CaLaAgSSe₂ (Cmcm) was studied in WC, where its volume of the unit cell (Z = 4) equals 579.4 Å³ and its volume per atom equals 24.14 Å³.
Within r2SCAN, SrRhF₆ (Fm-3m) is found to have a volume of the unit cell of 641.9 Å³, a number of atoms in the cell of 32 and a volume per atom of 20.06 Å³.
LuCr4Si2 (Pnnm) was studied in r2SCAN, where its volume of the unit cell (14 atoms) equals 210.8 Å³.
Within PBEsol, MnFePt₂Ni₄ (P-4m2) is found to have a volume of the unit cell (16 atoms) of 191.2 Å³.